Calculated properties

Task: estimate the r2SCAN result for tetragonal yttrium rhodium copper germanide (YRhCuGe2) [I-4m2].
Answer: ΔE_hull 63 meV atom⁻¹, energy of cohesion 4.93 eV/atom, DOS(EF) 0.66 per eV per atom, γ_band 7.75 mJ/(mol K²) and crystallographic density Dx 7.75 g cm⁻³

Task: estimate the r2SCAN result for tetragonal Hf3Fe2In intermetallic [P4/mmm].
Answer: ΔE_hull 70 meV atom⁻¹, energy of cohesion 5.30 eV/atom, DOS(EF) 0.57 per eV per atom, γ_band 8.04 mJ/(mol K²), crystallographic density Dx 11.79 g cm⁻³ and spin-orbit-corrected formation energy per atom -0.176 eV/atom

Task: estimate the r2SCAN result for monoclinic Ag2Zn4Ga intermetallic [C2/m].
Answer: ΔE_hull 70 meV atom⁻¹, energy of cohesion 2.04 eV/atom, DOS(EF) 0.23 per eV per atom, γ_band 3.71 mJ/(mol K²) and crystallographic density Dx 8.10 g cm⁻³

Q: What does r2SCAN give for TmCoSi [Pnma]?
A: The ΔE_hull is 9 meV atom⁻¹, the DOS(EF) is 0.63 per eV per atom, the γ_band is 4.47 mJ/(mol K²), the crystallographic density Dx is 8.85 g cm⁻³ and the total magnetic moment without the 4f contribution is 0.00 μB per formula unit.

Q: What does r2SCAN give for hexagonal Y4P3Te [P63/mmc]?
A: The ΔE_hull is 0.0 meV atom⁻¹, the energy of cohesion is 5.48 eV/atom, the DOS(EF) is 0.19 per eV per atom, the γ_band is 3.52 mJ/(mol K²), the crystallographic density Dx is 4.90 g cm⁻³ and the spin-orbit-corrected formation energy per atom is -1.860 eV/atom.

Q: What does r2SCAN+rVV10 give for monoclinic Ba6P2NS [P21/c]?
A: The ΔE_hull is 84 meV atom⁻¹, the energy of cohesion is 4.08 eV/atom, the DOS(EF) is 0.27 per eV per atom, the γ_band is 6.5 mJ/(mol K²) and the crystallographic density Dx is 4.66 g cm⁻³.

Task: estimate the PBEsol+DMFT result for PtPd4Ni4 [I4/mmm].
Answer: electronic specific-heat coefficient γ 107.28 mJ/(mol K²)

Task: estimate the r2SCAN+DMFT at 600 K with a fixed double counting result for Tm2Ni2Cd3 [Cmmm] (remark: 4f levels left out).
Answer: minimum of the magnetic-ion character at the VBM and at the CBM (DMFT, 0 if gapless or if the gap is set by a wide band) 0.00 % and electronic heat capacity coefficient by DMFT 7.35 mJ/(mol K²)

Q: What does PBEsol+DMFT give for CsCl-type RhIn [Pm-3m]?
A: The electronic specific-heat coefficient γ is 4.456 mJ/(mol K²).

Task: estimate the PBEsol+DMFT result for tetragonal titanium iron hydride (Ti2FeH2) [I4/mmm].
Answer: electronic specific-heat coefficient γ 3.345 mJ/(mol K²)

Q: What does r2SCAN give for BaIn2Ge2 [Pnma]?
A: The ΔE_hull is 8 meV atom⁻¹, the energy of cohesion is 3.36 eV/atom, the DOS(EF) is 0.09 per eV per atom, the γ_band is 1.05 mJ/(mol K²) and the crystallographic density Dx is 5.98 g cm⁻³.

Q: What does r2SCAN give for orthorhombic Cu9Ag intermetallic [Cmmm]?
A: The ΔE_hull is 45 meV atom⁻¹, the energy of cohesion is 3.75 eV/atom, the DOS(EF) is 0.28 per eV per atom, the γ_band is 6.5 mJ/(mol K²) and the crystallographic density Dx is 9.38 g cm⁻³.

Task: estimate the r2SCAN result for tetragonal ScFeAl5 intermetallic [P4/mmm].
Answer: ΔE_hull 15 meV atom⁻¹, energy of cohesion 4.18 eV/atom, DOS(EF) 0.30 per eV per atom, γ_band 4.97 mJ/(mol K²) and crystallographic density Dx 3.43 g cm⁻³

Task: estimate the PBEsol+DMFT result for B2 RuAl [Pm-3m] (-1.5% biaxial strain in the (110) plane).
Answer: electronic specific-heat coefficient γ 4.372 mJ/(mol K²)

Q: What does r2SCAN give for Ir6Zn5Ga [Immm]?
A: The ΔE_hull is 37 meV atom⁻¹, the energy of cohesion is 4.67 eV/atom, the DOS(EF) is 0.47 per eV per atom, the γ_band is 13.4 mJ/(mol K²), the crystallographic density Dx is 15.81 g cm⁻³ and the spin-orbit-corrected formation energy per atom is -0.235 eV/atom.

Q: What does PBEsol give for tetragonal magnesium gallium selenide (MgGa2Se4) [P-42m]?
A: The lowest optical-branch frequency at the BZ center (negative for an imaginary mode) is 73.32 cm⁻¹, the mean linear thermal expansivity at 300 K is 7.007 10⁻⁶/K, the mode-averaged Grüneisen parameter at T = 300 K is 0.534, the isobaric heat capacity Cp at T = 300 K is 164.29 J/(mol K) and the entropy S at T = 298.15 K is 250.60 J/(mol K).